First-principles data

- LiEuPS4 (space group I41/acd): r²SCAN vibrational entropy (50 K) 26.6 J/(mol K), vibrational entropy (100 K) 70.7 J/(mol K), vibrational entropy (200 K) 145.6 J/(mol K), vibrational entropy (298 K) 201.6 J/(mol K), vibrational entropy (600 K) 313.6 J/(mol K), vibrational entropy (1000 K) 400.4 J/(mol K)
- orthorhombic SrCu2S2 (space group Pnma, No. 62): r²SCAN vibrational entropy (50 K) 21.0 J/(mol K), vibrational entropy (100 K) 64.0 J/(mol K), vibrational entropy (200 K) 131.0 J/(mol K), vibrational entropy (298 K) 176.5 J/(mol K), vibrational entropy (600 K) 261.0 J/(mol K), vibrational entropy (1000 K) 324.0 J/(mol K)
- tetragonal Ba3Y2F12 (space group P4/mbm, No. 127): r²SCAN vibrational entropy (50 K) 53 J/(mol K), vibrational entropy (100 K) 158 J/(mol K), vibrational entropy (200 K) 352 J/(mol K), vibrational entropy (298 K) 495 J/(mol K), vibrational entropy (600 K) 774 J/(mol K), vibrational entropy (1000 K) 986 J/(mol K)
- trigonal Mn2TiO6 (space group P-31m, No. 162): r2SCAN+U vibrational entropy (50 K) 1.8 J/(mol K), vibrational entropy (100 K) 16.2 J/(mol K), vibrational entropy (200 K) 67.5 J/(mol K), vibrational entropy (298 K) 122.4 J/(mol K), vibrational entropy (600 K) 252.0 J/(mol K), vibrational entropy (1000 K) 360.0 J/(mol K)
- tetragonal MnPt2 (space group I4_1/amd, No. 141): r²SCAN vibrational entropy (50 K) 11.7 J/(mol K), vibrational entropy (100 K) 39.0 J/(mol K), vibrational entropy (200 K) 81.6 J/(mol K), vibrational entropy (298 K) 109.5 J/(mol K), vibrational entropy (600 K) 160.5 J/(mol K), vibrational entropy (1000 K) 198.6 J/(mol K)
- orthorhombic Sr5P4 (space group Cmce, No. 64): r2SCAN+rVV10 vibrational entropy (50 K) 36.0 J/(mol K), vibrational entropy (100 K) 113.4 J/(mol K), vibrational entropy (200 K) 236.7 J/(mol K), vibrational entropy (298 K) 319.5 J/(mol K), vibrational entropy (600 K) 471.6 J/(mol K), vibrational entropy (1000 K) 585.0 J/(mol K)
- monoclinic RbNa7Co2O6 (space group C2/m, No. 12): r2SCAN+U vibrational entropy (50 K) 40 J/(mol K), vibrational entropy (100 K) 131 J/(mol K), vibrational entropy (200 K) 302 J/(mol K), vibrational entropy (298 K) 432 J/(mol K), vibrational entropy (600 K) 688 J/(mol K), vibrational entropy (1000 K) 888 J/(mol K)
- orthorhombic LaAsS (space group Pnma, No. 62): r²SCAN vibrational entropy (50 K) 9.9 J/(mol K), vibrational entropy (100 K) 34.5 J/(mol K), vibrational entropy (200 K) 75.3 J/(mol K), vibrational entropy (298 K) 102.6 J/(mol K), vibrational entropy (600 K) 153.6 J/(mol K), vibrational entropy (1000 K) 191.4 J/(mol K)
- cubic NaTl2MoF6 (space group Fm-3m, No. 225): r2SCAN+U vibrational entropy (50 K) 79 J/(mol K), vibrational entropy (100 K) 165 J/(mol K), vibrational entropy (200 K) 289 J/(mol K), vibrational entropy (298 K) 375 J/(mol K), vibrational entropy (600 K) 539 J/(mol K), vibrational entropy (1000 K) 664 J/(mol K)
- cubic cadmium pyroantimonate (Cd2Sb2O7) (space group Fd-3m, No. 227): r²SCAN vibrational entropy (50 K) 18 J/(mol K), vibrational entropy (100 K) 62 J/(mol K), vibrational entropy (200 K) 153 J/(mol K), vibrational entropy (298 K) 230 J/(mol K), vibrational entropy (600 K) 394 J/(mol K), vibrational entropy (1000 K) 528 J/(mol K)
- hexagonal V3GaC2 (space group P6_3/mmc, No. 194): r²SCAN vibrational entropy (50 K) 3.6 J/(mol K), vibrational entropy (100 K) 20.4 J/(mol K), vibrational entropy (200 K) 64.8 J/(mol K), vibrational entropy (298 K) 105.0 J/(mol K), vibrational entropy (600 K) 193.2 J/(mol K), vibrational entropy (1000 K) 265.2 J/(mol K)
- orthorhombic YCu2 (space group Imma, No. 74): r²SCAN vibrational entropy (50 K) 13.8 J/(mol K), vibrational entropy (100 K) 43.2 J/(mol K), vibrational entropy (200 K) 87.0 J/(mol K), vibrational entropy (298 K) 115.2 J/(mol K), vibrational entropy (600 K) 166.5 J/(mol K), vibrational entropy (1000 K) 204.6 J/(mol K)
- triclinic ZnGa2Te3S (space group P1, No. 1): r2SCAN+rVV10 vibrational entropy (50 K) 41.3 J/(mol K), vibrational entropy (100 K) 105.0 J/(mol K), vibrational entropy (200 K) 201.6 J/(mol K), vibrational entropy (298 K) 265.3 J/(mol K), vibrational entropy (600 K) 384.3 J/(mol K), vibrational entropy (1000 K) 472.5 J/(mol K)
- triclinic CuFeP2O7 (space group P1, No. 1): r2SCAN+U vibrational entropy (50 K) 19 J/(mol K), vibrational entropy (100 K) 57 J/(mol K), vibrational entropy (200 K) 135 J/(mol K), vibrational entropy (298 K) 200 J/(mol K), vibrational entropy (600 K) 350 J/(mol K), vibrational entropy (1000 K) 478 J/(mol K)
- K2CuVS4 (space group Fddd): r2SCAN+rVV10 vibrational entropy (50 K) 32.8 J/(mol K), vibrational entropy (100 K) 93.6 J/(mol K), vibrational entropy (200 K) 191.2 J/(mol K), vibrational entropy (298 K) 260.0 J/(mol K), vibrational entropy (600 K) 392.0 J/(mol K), vibrational entropy (1000 K) 492.0 J/(mol K)
- tetragonal ZnGaAlTe4 (space group I-4, No. 82): r2SCAN+rVV10 vibrational entropy (50 K) 46.2 J/(mol K), vibrational entropy (100 K) 114.1 J/(mol K), vibrational entropy (200 K) 212.1 J/(mol K), vibrational entropy (298 K) 276.5 J/(mol K), vibrational entropy (600 K) 394.8 J/(mol K), vibrational entropy (1000 K) 483.7 J/(mol K)